Simulation summary

Task: estimate the r²SCAN result for Ca3BiO3Cl3 [Pnma, No. 62].
Answer: energy separation between the two highest valence bands 0.00 eV

Task: estimate the r²SCAN+rVV10 result for Sb2Te2S [R-3m, No. 166].
Answer: energy separation between the two highest valence bands 1.26 eV

Task: estimate the r²SCAN+rVV10 result for Tl2Ge2S5 [C2/c, No. 15].
Answer: energy separation between the two highest valence bands 0.06 eV

Q: What does r²SCAN give for LaBi2TaO7 [Imma, No. 74]?
A: The energy separation between the two highest valence bands is 0.25 eV.

Task: estimate the r²SCAN result for Sr4V2O9 [P-3c1, No. 165].
Answer: energy separation between the two highest valence bands 0.00 eV

Task: estimate the r²SCAN result for Na3H2Cl [P-3m1].
Answer: energy separation between the two highest valence bands 0.00 eV

Task: estimate the r²SCAN+rVV10 result for C13H13O5PW [P-1, No. 2].
Answer: energy separation between the two highest valence bands 0.00 eV

Task: estimate the r²SCAN+rVV10 result for K2LiSrCl5 [Cmc2_1, No. 36].
Answer: energy separation between the two highest valence bands 0.00 eV